According to r2SCAN, ScRh4CuAl2 [P4/mmm] has a principal component of the electric field gradient at the scandium site of -0.07 ×10²¹ V/m², an electric field gradient asymmetry η at the scandium nucleus of 0.00, a Sc NQCC (absolute value) of 0.390 MHz, a frequency of the uppermost Sc NQR line of 0.084 MHz, a principal component of the electric field gradient at the rhodium site of -3.37 ×10²¹ V/m² and an electric field gradient asymmetry η at the rhodium nucleus of 0.42. At the r2SCAN level, rhombohedral FrTe$_2$O$_6$ [R$\bar{3}$m] shows a principal component of the electric field gradient at the francium site of -2.24 ×10²¹ V/m² and an electric field gradient asymmetry η at the francium nucleus of 0.00. According to r2SCAN, orthorhombic ScRh$_2$Sb$_2$ [Pmmn] has a principal component of the electric field gradient at the scandium site of -0.05 ×10²¹ V/m², an electric field gradient asymmetry η at the scandium nucleus of 0.94, a Sc NQCC (absolute value) of 0.240 MHz and a frequency of the uppermost Sc NQR line of 0.047 MHz. According to r2SCAN, monoclinic ordered Cs$_{0.5}$Rb$_{0.5}$TlF$_2$ [P2/m] has a principal component of the electric field gradient at the cesium site of -3.98 ×10²¹ V/m², an electric field gradient asymmetry η at the cesium nucleus of 0.62, a Cs NQCC (absolute value) of 0.330 MHz, a frequency of the uppermost Cs NQR line of 0.068 MHz, a principal component of the electric field gradient at the rubidium site of -2.60 ×10²¹ V/m² and an electric field gradient asymmetry η at the rubidium nucleus of 0.57. According to r2SCAN+rVV10, orthorhombic Tl$_5$PS$_4$Cl$_2$ [Amm2] has a principal component of the electric field gradient at the phosphorus site of -0.39 ×10²¹ V/m², an electric field gradient asymmetry η at the phosphorus nucleus of 0.06, a principal component of the electric field gradient at the chlorine site of -2.89 ×10²¹ V/m², an electric field gradient asymmetry η at the chlorine nucleus of 0.12, a Cl NQCC (absolute value) of 5.70 MHz and a frequency of the uppermost Cl NQR line of 2.86 MHz. At the r2SCAN+rVV10 level, PtAsBr [P42/mmc] shows a principal component of the electric field gradient at the arsenic site of 2.36 ×10²¹ V/m², an electric field gradient asymmetry η at the arsenic nucleus of 0.05, an As NQCC (absolute value) of 17.8 MHz, a frequency of the uppermost As NQR line of 8.89 MHz, a principal component of the electric field gradient at the bromine site of -30.5 ×10²¹ V/m² and an electric field gradient asymmetry η at the bromine nucleus of 0.51. According to r2SCAN, monoclinic TaV$_2$Mo$_8$ [C2/m] has a principal component of the electric field gradient at the tantalum site of -1.95 ×10²¹ V/m², an electric field gradient asymmetry η at the tantalum nucleus of 0.87, a Ta NQCC (absolute value) of 150 MHz, a frequency of the uppermost Ta NQR line of 29.5 MHz, a principal component of the electric field gradient at the vanadium site of -0.28 ×10²¹ V/m² and an electric field gradient asymmetry η at the vanadium nucleus of 0.73. According to r2SCAN, orthorhombic KTl$_2$MgF$_5$ [Immm] has a principal component of the electric field gradient at the magnesium site of -0.22 ×10²¹ V/m², an electric field gradient asymmetry η at the magnesium nucleus of 0.43, a Mg NQCC (absolute value) of 1.05 MHz and a frequency of the uppermost Mg NQR line of 0.305 MHz.